Calculated properties

revTPSS gives Al2Ta3Si4 [C2] (using the Mo3Al2Si4 cell parameters) a calculated band gap of 0.00 eV.
TPSS gives ordered Cd0.2Hg0.8Te [Imm2] a calculated band gap of 0.00 eV. Experimentally, Cd0.2Hg0.8Te (alloy, F-43m) has a band gap of 0.16 eV (298 K, optical absorption).
SG4 gives the (010) surface of Zr5C4N [Immm] (4.6 Å film) a calculated band gap of 0.00 eV.
HSE06 hybrid DFT gives InOsO4 [P21/c] a calculated band gap of 1.71 eV.